DFT results

* ZnCd3Te4 [#215], (110) slab: r2SCAN+rVV10 surface electron affinity (semilocal DFT) 4.07 eV, surface ionization potential (semilocal DFT) 5.47 eV
* Sn2Mg2Ba [#129], (106) slab: r²SCAN E_vac − EF 3.70 eV
* orthorhombic silicon diphosphide [#62]: r2SCAN+rVV10 and r2SCAN mean longitudinal optical phonon energy 55 meV
* Na2MgSiSe4 [#121]: r²SCAN frequency of the lowest Γ-point optical mode (negative values denote imaginary frequencies) 59.43 1/cm
* CaGa2Sb2 [R-3m]: r2SCAN+rVV10 reflectivity (450 nm) 50 %, reflectivity (550 nm) 46 %, reflectivity (633 nm) 44 %, reflectivity (650 nm) 44 %
* zirconium trisulfide [#11]: r2SCAN + SOC intrinsic carrier concentration ni at T = 900 K 3.4e+16 cm⁻³
* GaAl5N5P [#146]: GGA-PBEsol conduction-band effective mass 0.25 m_e
* Sn2Rh2Sr [#129]: r²SCAN (remark: metallic, and in good metals electrons carry most of the heat) carrier thermal conductivity at room temperature according to the Wiedemann–Franz law 20 W/(m·K), B/G ratio 3.26, compressional wave velocity 4.20 km s⁻¹, shear sound velocity 1.96 km s⁻¹, average acoustic velocity 2.21 km s⁻¹, ΘD 234 K, minimum phonon thermal conductivity 0.57 W/(m·K)
* Zr2Li6O7 [#15]: r²SCAN B/G ratio 1.65, compressional wave velocity 7.71 km s⁻¹, shear sound velocity 4.47 km s⁻¹, average acoustic velocity 4.96 km s⁻¹, ΘD 676 K, minimum phonon thermal conductivity 1.9 W/(m·K)
* Au2Ag6Pt19Ni8Mg [#164]: r²SCAN formation energy per atom -0.14 eV per atom
* CsSb2O4(PO4) [C2/m]: r²SCAN single-crystal elastic constant C11 190 GPa, single-crystal elastic constant C12 44.1 GPa, single-crystal elastic constant C13 26.0 GPa, single-crystal elastic constant C22 165 GPa, single-crystal elastic constant C23 35.6 GPa, single-crystal elastic constant C33 194 GPa
* PaLaNa2S4 [#10]: r²SCAN V/N 24.4 Å³/atom